First-principles data

We ran r2SCAN+U+rVV10 on cesium thallium manganese chloride (CsTlMnCl4) in P4/nmm and found that its volume of the conventional unit cell is 412.3 Å³ and its number of formula units Z is 2.

We ran rev-vdW-DF2 on tantalum tungsten titanium carbide (TaWTi2C4) in Pmm2 and found that its volume of the conventional unit cell is 87.02 Å³ and its number of atoms in the cell is 8.

When Ta6Cr2MoCo3 intermetallic in Immm is calculated with PBEsol, the volume of the conventional unit cell is 347.3 Å³ and the number of atoms in the cell is 24.

When BeSO4 in F-43m is calculated with r2SCAN+rVV10, the volume of the conventional unit cell (Z = 4) is 352.5 Å³.

We ran PBEsol on Mo2RhNi in Pmmm and found that its volume of the conventional unit cell is 54.15 Å³ and its number of formula units Z is 1.

When zirconium nitride (Zr3N4) in R-3m is calculated with r2SCAN, the volume of the conventional unit cell (hexagonal axes, 21 atoms) is 258.8 Å³ and the volume per atom is 12.32 Å³.

We ran r2SCAN+U on sodium thallium tungsten fluoride (NaTlWF6) in P-31c and found that its volume of the conventional unit cell (Z = 2) is 334.8 Å³.

When CdPb5Se3Te3 in P3m1 is calculated with GFN1-xTB (tight binding), the volume of the conventional unit cell (12 atoms) is 334.7 Å³.

We ran r2SCAN on ScMgIn in P63/mmc and found that its volume of the conventional unit cell is 133.4 Å³ and its number of formula units Z is 2.

We ran PBE+U on gadolinium copper oxide (Gd2CuO4) in P21/c and found that its volume of the conventional unit cell is 186.6 Å³ and its number of atoms in the cell is 14.

When VNi4Ga in P-1 is calculated with r2SCAN, the volume of the conventional unit cell (Z = 1) is 67.49 Å³.

When Tb2Al intermetallic in Pnma is calculated with r2SCAN, the volume of the conventional unit cell (Z = 4) is 318.4 Å³ and the volume per atom is 26.53 Å³.

When titanium zirconium carbide (Ti4ZrC4) in I4/m is calculated with r2SCAN+SOC, the volume of the conventional unit cell is 214.9 Å³, the number of formula units Z is 2 and the volume per atom is 11.94 Å³.

We ran r2SCAN on cesium zinc gallium phosphide (Cs2Zn3GaP4) in C222 and found that its volume of the conventional unit cell is 482.8 Å³ and its number of atoms in the cell is 20.

When Cr3Ga in Pm-3n is calculated with PET-OMat-S (machine-learned potential), the volume of the conventional unit cell (8 atoms) is 96.68 Å³.

We ran r2SCAN+U on niobium vanadium oxide (NbV3O10) in Pc and found that its volume of the conventional unit cell is 300.7 Å³ and its number of formula units Z is 2.

We ran rVV10 on C14H14N4O4 in P-1 and found that its volume of the conventional unit cell is 331.7 Å³ and its number of atoms in the cell is 36.

We ran HSE06 on K3SmGa3B12S12I in P6322 and found that its volume of the conventional unit cell (64 atoms) is 1357 Å³.

When thallium lanthanum bromide (Tl2LaBr5) in Pnma is calculated with r2SCAN+rVV10, the volume of the conventional unit cell (Z = 4) is 1025 Å³ and the volume per atom is 32.04 Å³.

We ran SCAN on GaInNSb in P3m1 and found that its volume of the conventional unit cell (4 atoms) is 86.01 Å³.

We ran r2SCAN on CoTeO4 in P21/c and found that its volume of the conventional unit cell (12 atoms) is 133.4 Å³.

We ran r2SCAN+rVV10 on La2SeI in R-3m and found that its volume of the conventional unit cell (hexagonal axes) is 372.8 Å³ and its number of formula units Z is 3.

When hafnium titanium nickel germanide (HfTiNi2Ge2) in Cm is calculated with SevenNet-l3i5 (machine-learned potential), the volume of the conventional unit cell (12 atoms) is 191.0 Å³.

We ran r2SCAN on sodium oxide (Na2O) in Pnma and found that its volume of the conventional unit cell (Z = 4) is 154.7 Å³.